## layered antiperovskite Li7O2Br3 (I4/mmm), n-type carriers
r2SCAN with spin–orbit coupling results
thermoelectric power at 300 K and a carrier density of 1e+18 cm⁻³: -396 μV K⁻¹
thermoelectric power at 300 K and a carrier density of 1e+19 cm⁻³: -206 μV K⁻¹
thermoelectric power at 300 K and a carrier density of 1e+20 cm⁻³: -66 μV K⁻¹
thermoelectric power at 300 K and a carrier density of 1e+21 cm⁻³: -49 μV K⁻¹

## Ag3Ge5P6 (I-43m), (110) surface
r²SCAN results
remark: may be polar
surface energy: 1.0 J m-2